Within DFT-r2SCAN, Sr₂CuAtO₆ (#12) is found to have a DOS at the Fermi level (SOC included) of 0.16 per eV per atom.

Within DFT-r2SCAN, Zr2IrAl8 (P4/mmm) is found to have a DOS at the Fermi level (SOC included) of 0.33 per eV per atom and an E_coh (SOC) of 4.83 eV/atom.

HfNb₂Be₉ (#166) was studied in DFT-r2SCAN, where its DOS at the Fermi level (SOC included) equals 0.32 per eV per atom and its E_coh (SOC) equals 4.67 eV/atom.

PtBi2Se (R-3m) was studied in r2SCAN+rVV10, where its DOS at the Fermi level (SOC included) equals 0.44 per eV per atom.

Within DFT-r2SCAN, MnNi₆Ir (#123) is found to have a DOS at the Fermi level (SOC included) of 0.92 per eV per atom and an E_coh (SOC) of 4.72 eV/atom.

La₃Mg₂Au₃Tl (#38) was studied in DFT-r2SCAN, where its DOS at the Fermi level (SOC included) equals 0.66 per eV per atom.

Within DFT-r2SCAN, Sc8IrIn3 (P63mc) is found to have a DOS at the Fermi level (SOC included) of 0.22 per eV per atom.

Within DFT-r2SCAN, Cu3Sn (P63/mmc) is found to have a DOS at the Fermi level (SOC included) of 0.25 per eV per atom.